compound	space group	method	remark	result	expt.
Cs<sub>3</sub>PmNb<sub>2</sub>O<sub>8</sub>	P-3m1, No. 164	r²SCAN	4f levels left out	E<sub>hull</sub> 11 meV/atom; volumetric mass density 4.80 g/cm³	-
Sr2USe4	Pbam, #55	r2SCAN+rVV10	-	E<sub>hull</sub> 19 meV/atom; cohesive energy 4.97 eV per atom; volumetric mass density 5.77 g/cm³; DFT+SOC formation energy -2.017 eV per atom	-
KGeH2F8	P-1	r²SCAN	-	E<sub>hull</sub> 64 meV/atom; cohesive energy 3.53 eV per atom; volumetric mass density 2.76 g/cm³	-
CaLaFeVO6	P1	r2SCAN+U	-	E<sub>hull</sub> 26 meV/atom; volumetric mass density 5.50 g/cm³	-
BaY(PO<sub>4</sub>)<sub>2</sub>	C2/m, No. 12	r²SCAN	-	E<sub>hull</sub> 127 meV/atom; cohesive energy 5.88 eV per atom; volumetric mass density 3.62 g/cm³	-
Tl<sub>2</sub>Np<sub>3</sub>TeO<sub>12</sub>	P-1, No. 2	r2SCAN+U	-	E<sub>hull</sub> 48 meV/atom; volumetric mass density 6.98 g/cm³	-
NaCuCl<sub>3</sub>	P-1, No. 2	r2SCAN+U+rVV10	-	E<sub>hull</sub> 36 meV/atom; volumetric mass density 2.87 g/cm³	-
AgCu<sub>3</sub>O<sub>2</sub>	R-3m, No. 166	r²SCAN	-	E<sub>hull</sub> 77 meV/atom; cohesive energy 3.81 eV per atom; volumetric mass density 6.48 g/cm³	-
CeOs4B4	P42/n	r²SCAN	-	E<sub>hull</sub> 0.0 meV/atom; cohesive energy 7.27 eV per atom; volumetric mass density 13.76 g/cm³; DFT+SOC formation energy -0.457 eV per atom	-
ThOTe	P4/nmm	r²SCAN	-	E<sub>hull</sub> 0.0 meV/atom; cohesive energy 6.58 eV per atom; volumetric mass density 8.52 g/cm³; DFT+SOC formation energy -2.896 eV per atom	density 9.72 g/cm³ (PbFCl type, X-ray density, X-ray diffraction)
TlPbPmBr<sub>6</sub>	P-31c, No. 163	r2SCAN+rVV10	4f levels left out	E<sub>hull</sub> 62 meV/atom; volumetric mass density 5.06 g/cm³; DFT+SOC formation energy -1.440 eV per atom	-
MnInIBr<sub>2</sub>	P2<sub>1</sub>/m, No. 11	r2SCAN+U+rVV10	-	E<sub>hull</sub> 107 meV/atom; volumetric mass density 4.37 g/cm³; DFT+SOC formation energy -0.848 eV per atom	-
V<sub>2</sub>RhIrGe<sub>2</sub>	Pm, No. 6	r²SCAN	-	E<sub>hull</sub> 20 meV/atom; cohesive energy 5.47 eV per atom; volumetric mass density 9.34 g/cm³; DFT+SOC formation energy -0.521 eV per atom	-
Zr<sub>2</sub>At<sub>5</sub>Cl	Amm2, No. 38	r2SCAN+rVV10	-	E<sub>hull</sub> 13 meV/atom; volumetric mass density 6.64 g/cm³; DFT+SOC formation energy -0.920 eV per atom	-
ZrTi<sub>2</sub>Pt<sub>4</sub>Sb<sub>4</sub>	I-42m, No. 121	r²SCAN	-	E<sub>hull</sub> 11 meV/atom; cohesive energy 5.27 eV per atom; volumetric mass density 9.98 g/cm³; DFT+SOC formation energy -0.898 eV per atom	-
RbMgRhCl<sub>6</sub>	P312, No. 149	r2SCAN+rVV10	-	E<sub>hull</sub> 31 meV/atom; cohesive energy 3.48 eV per atom; volumetric mass density 2.85 g/cm³	-
Y<sub>3</sub>Si<sub>5</sub>ON<sub>9</sub>	Pbcm, No. 57	r²SCAN	-	E<sub>hull</sub> 0.0 meV/atom; cohesive energy 6.30 eV per atom; volumetric mass density 4.26 g/cm³	-
Ag<sub>6</sub>TaNbTe<sub>8</sub>	P-4m2, No. 115	r2SCAN+rVV10	-	E<sub>hull</sub> 6 meV/atom; cohesive energy 3.62 eV per atom; volumetric mass density 6.31 g/cm³; DFT+SOC formation energy -0.227 eV per atom	-
Na<sub>2</sub>PaUO<sub>6</sub>	P2<sub>1</sub>/c, No. 14	r²SCAN	-	E<sub>hull</sub> 11 meV/atom; cohesive energy 6.33 eV per atom; volumetric mass density 7.10 g/cm³; DFT+SOC formation energy -3.250 eV per atom	-
Na<sub>2</sub>LiPuBr<sub>6</sub>	R3, No. 146	r2SCAN+U	-	E<sub>hull</sub> 18 meV/atom; volumetric mass density 4.28 g/cm³	-
C<sub>10</sub>H<sub>10</sub>ClFN<sub>2</sub>OS	P-1, No. 2	r2SCAN+rVV10	-	E<sub>hull</sub> 263 meV/atom; cohesive energy 4.79 eV per atom; volumetric mass density 1.63 g/cm³	-
CuC4N2H4Cl2	C2/m	r2SCAN+rVV10	-	E<sub>hull</sub> 218 meV/atom; cohesive energy 4.56 eV per atom; volumetric mass density 2.44 g/cm³	-
SrCdAsH	P63mc	r²SCAN	-	E<sub>hull</sub> 0.0 meV/atom; cohesive energy 2.79 eV per atom; volumetric mass density 5.16 g/cm³	-
(NH4)2RuCl6	Fm-3m, #225	r2SCAN+rVV10	-	E<sub>hull</sub> 0.0 meV/atom; cohesive energy 3.28 eV per atom; volumetric mass density 2.54 g/cm³	-